Computed values

[r2SCAN+rVV10 with HSE06 band edges] Te₄O₉ (#148), missing oxygen atom (v_O), on the 18f position with (x, y, z) = (0.02, 0.17, 0.26) (remark: further charges may be stable): (0/+2) CTL above the VBM = 1.59 eV, (0/+2) CTL below the CBM = 1.98 eV
[DD-RSH-CAM] potassium silver sulfide KAg₅S₃ (#190), interstitial hydrogen atom (Hᵢ) (remark: further charges may be stable): (-1/+1) CTL above the VBM = 1.71 eV, (-1/+1) CTL below the CBM = 0.10 eV
[HSE06 hybrid DFT] Ba6SnNb4O18 (R-3m), O vacancy, site 18h at 0.16 0.84 0.53 (remark: further charges may be stable): (+1/+2) CTL above the VBM = 3.57 eV, (+1/+2) CTL below the CBM = 1.20 eV, (0/+1) CTL above the VBM = 4.12 eV, (0/+1) CTL below the CBM = 0.65 eV
[HSE06 hybrid DFT] zinc blende GeSi, phosphorus dopant on a germanium site (P_Ge) (remark: further charges may be stable): (0/+1) CTL above the VBM = 1.08 eV, (0/+1) CTL below the CBM = 0.02 eV
[HSE06 hybrid DFT] HgCdS2 (Pmn21), Fe on Cd's site: (0/+1) CTL above the VBM = 0.54 eV, (0/+1) CTL below the CBM = 0.70 eV
[HSE06 hybrid DFT] Hg₂GeO₄ (#70), aluminum dopant on a germanium site (Al_Ge) (remark: further charges may be stable): (-1/0) CTL above the VBM = 0.55 eV, (-1/0) CTL below the CBM = 1.73 eV
[HSE06 hybrid DFT] sodium mercury oxide Na₂HgO₂ (#139), fluorine dopant on an oxygen site (F_O): (0/+1) CTL above the VBM = 1.62 eV, (0/+1) CTL below the CBM = 1.33 eV, (-1/0) CTL above the VBM = 2.42 eV, (-1/0) CTL below the CBM = 0.53 eV
[HSE06 hybrid DFT] silver gold indium oxide AgAuIn₂O₄ (#187), barium dopant on a gold site (Ba_Au): (0/+1) CTL above the VBM = 0.66 eV, (0/+1) CTL below the CBM = 0.07 eV